formula, symmetry, functional, result
Ru2PdAl2, Fmm2, BEEF-vdW, cell volume 282.7 Å³; number of formula units Z 4
Ca2GaSn, P4/mmm, HSE12s, cell volume (Z = 1) 108.7 Å³; volume per atom 27.19 Å³
KAlTe2, I4/mcm, r²SCAN+rVV10, cell volume 507.2 Å³; number of atoms in the cell 16
KNbTe2, P63/mmc, DFT (r2SCAN), cell volume (8 atoms) 227.0 Å³